Calculations on Ba5Ta4O15 in P-3m1 with B3LYP yield an enthalpy of formation of -3.29 eV atom⁻¹.
With PET-MAD-S 1.6 (machine-learned potential), we obtain for TiRuAl2 in F-43m an atomic volume of 14.4 Å³ per atom.
With r²SCAN, we obtain for HfCuZn4 in P4/mmm a width of the hyperbolic region of 0.00 eV and a mean imaginary part of the interband dielectric function from 800 to 2500 nm of 38.
Calculations on R3m Sb2TeSe2(0001) on P21 HfZrO4(001) [ferroelectric hafnia (100)] with r2SCAN+rVV10 yield a separation work of 0.33 J/m2, a minimum atom–atom distance between film and substrate of 3.22 Å and an interface dipole potential step ΔV of -0.40 eV.
With r²SCAN, we obtain for HfVCo in Imma a DOS at EF with SOC of 0.71 per eV per atom and a cohesion energy calculated with SO coupling of 5.31 eV atom⁻¹.
Calculations on SrPt2Ge2 in I4/mmm with r²SCAN yield a real part of the dielectric function at 633 nm of -8.5 and an imaginary part of the relative permittivity at 633 nm of 9.4.
Calculations on Mg4HfPd5 in P4/mmm with r²SCAN yield a computed band-gap energy (incl. SOC) of 0.00 eV.
Calculations on the (120) surface of wurtzite-stannite Cu2CdGeS4 in Pmn21 (ending in Ge over CuS, from the bulk band edges) with HSE yield a surface ionization potential (IP) of 5.84 eV.
With HSE, we obtain for In substituting for Ge or Si at the Si0.5Ge0.5/Si(111) heterointerface (2D concentration of 1.95×10¹⁴ atoms per cm²) (remark: the alloy is an ordered stand-in) a ΔE vs. main interface site (Si site, Si interior) of 0.28 eV, an energy at the Ge site in the second atomic layer of Si0.5Ge0.5 relative to the main interface site of 0.05 eV, an energy at the Si site in the second atomic layer of Si0.5Ge0.5 relative to the main interface site of 0.00 eV and an energy at the Si site in bulk Si0.5Ge0.5 relative to the main interface site of -0.02 eV.
With r2SCAN+rVV10, we obtain for amorphous As15Se85 (remark: a learned potential made the glass; this method failed its lab check; its conductivities tend to be low) an AF thermal conductivity at 600 K of 0.135 W m-1 K-1.
With HSE, we obtain for Cd4TeSe3 in R3m (temperature: 300) a c-axis lattice thermal conductivity at 300 K from the Boltzmann transport equation with HSE06 of 4.91 W m-1 K-1.
Calculations on C12H10N2S6 in P-1 with HSE yield a computed lowest direct bandgap of 1.39 eV and a computed band-gap energy (incl. SOC) of 1.32 eV.
With r²SCAN, we obtain for ZrW3Fe8 in P3m1 an ωp of 2.27 eV, an rms Fermi velocity ⟨v_F²⟩^(1/2) of 1.65 ×10⁵ m/s, a λ × ρ0 of 19.0 ×10⁻¹⁶ Ω m², a ħω_p,min of 2.09 eV, an ωp,max of 2.36 eV and a product of resistivity and electron mean free path along the most favourable axis of 18.0 ×10⁻¹⁶ Ω m².
With SCAN, we obtain for a Mo_Au center in Nb3Au2 in I4/mmm (1 of 10 replaced) a density of states within about 0.4 eV of the Fermi energy of 0.701 states/eV per atom.
Calculations on defect chalcopyrite CdAl2S4 in I-4 with r²SCAN yield a fraction of the positive contribution to thermal expansion canceled by modes with negative Grüneisen parameters at 300 K (r2SCAN) of 3 % and an αV/3 at 300 K (r2SCAN, full QHA) of 6.7 ×10⁻⁶ K⁻¹.
With r2SCAN+rVV10, we obtain for BiMnSe2I in C2/m a single-crystal elastic constant C44 of 21.4 GPa, a single-crystal elastic constant C55 of 23.1 GPa, a single-crystal elastic constant C66 of 32.3 GPa, a single-crystal elastic constant C15 of 6.4 GPa, a single-crystal elastic constant C25 of 5.6 GPa and a single-crystal elastic constant C35 of -4.2 GPa.
With r²SCAN, we obtain for LuRu3B2 in P6/mmm a mass density of 10.77 g/cc, an energy above the convex hull of competing phases of 35 meV per atom, a cohesive energy (E_coh) of 6.44 eV atom⁻¹ and a total density of states (TDOS) at EF of 0.59 per eV per atom.
Calculations on a neutral V_Ga center (site 1 of 3) in ordered In0.625Ga0.375As in Pm (relative to the pure elements, supercell of 32 atoms) with GGA-PBEsol (remark: doubtful) yield a ΔEf of 2.99 eV.
Calculations on RhZn5 in Immm with r²SCAN yield a mean imaginary part of the interband dielectric function from 800 to 2500 nm of 23.
With r²SCAN, we obtain for ordered LaGe0.5Si0.5 in Pmc2_1 a n(Ge 4p) per atom summed over filled states of 2.8, a DOS-weighted average of E − EF over occupied Ge 4p states of -2.60 eV, a n(Si 3p) per atom summed over filled states of 2.7 and a DOS-weighted average of E − EF over occupied Si 3p states of -2.50 eV.
With BEEF-vdW, we obtain for HfSiAs in P4/nmm (compare: mixture) a formation energy calculated with the BEEF-vdW functional of -0.637 eV atom⁻¹, a standard deviation σ_BEEF of the formation energy E_f of 0.142 eV atom⁻¹, an uncertainty in the energy above the competing-phase mixture of 108 meV per atom and a proportion of ensemble members predicting it to be more stable than the competing-phase mixture of 60 %.
With r2SCAN+U, we obtain for NaMnO2 (sodium manganese(III) oxide) in Pmmn a mh* along b of 0.44 m0 and a mh* along a of 2.2 m0.
With r²SCAN, we obtain for MgAgAs in Pnma a minimum silver–arsenic bond distance d_min of 2.62 Å and a minimum magnesium–arsenic bond distance d_min of 2.72 Å.
Calculations on Ti5Ge2Bi in I4/mcm with r²SCAN yield a density of states at the Fermi energy of 0.96 per eV per atom.
Calculations on Cs2Na2ZnAs2 in R-3m with r2SCAN+rVV10 shifted to the HSE06 gap yield a n⊥c (λ = 589 nm) of 2.78 and a refractive index along the c axis at 589 nm of 3.46.
Calculations on a Rh_C center in 4H-carborundum in P6_3mc (Wyckoff position 2a (0, 0, 0.19)) with HSE yield a zero-phonon energy for hole capture at a centre of charge 0 of 2.50 eV, a lattice reorganization energy λ (h⁺ capture, initial q = 0) of 0.96 eV, an average phonon energy for hole capture in charge state 0 of 49 meV, a classical nonradiative hole-trapping barrier (defect charge 0 before capture) of 0.61 eV, a photoluminescence peak energy for radiative recombination of a valence-band hole with the defect in charge state 0 of 1.54 eV and a luminescence band width at 300 K for capture of a hole by the defect with charge 0 of 0.59 eV.
Calculations on KFeCl4 (potassium tetrachloridoferrate(III)) in P2_1/c with HSEsol yield a maximum spin magnetic moment on a single atom of 4.012 Bohr magnetons.
With HSE06 + spin-orbit coupling, we obtain for an In0.75Ga0.25As0.4375P0.5625/AlGaAs (Al fraction 0.1875) heterostructure (substrate: GaAs(001)) a CBO (second layer − the first layer) of 0.404 eV, a VBO (first layer − the second layer) of 0.0489 eV, a computed bandgap of the first layer of 1.08 eV and a computed bandgap of the second layer of 1.53 eV.
With r²SCAN, we obtain for Rb2Pb(SeO4)2 in R-3m a convex hull distance ΔE_hull of 0.0 meV per atom, a cohesive energy (E_coh) of 3.80 eV atom⁻¹, a mass density of 5.20 g/cc and a formation enthalpy with spin-orbit coupling of -1.301 eV atom⁻¹.
Calculations on Ni3Sn2 in R-3m with r²SCAN yield a (ρλ)_max (worst transport axis) of 21.6 ×10⁻¹⁶ Ω m².
With r²SCAN, we obtain for V2CrPt8 in C2/m an ωp of 2.25 eV, an rms Fermi velocity ⟨v_F²⟩^(1/2) of 1.86 ×10⁵ m/s, a λ × ρ0 of 19.9 ×10⁻¹⁶ Ω m², a ħω_p,min of 1.81 eV, an ωp,max of 2.77 eV and a product of resistivity and electron mean free path along the most favourable axis of 13.4 ×10⁻¹⁶ Ω m².
Calculations on Y4N2Se2S in C2/m with r²SCAN yield a frequency of the highest polar LO mode of 694 cm^-1.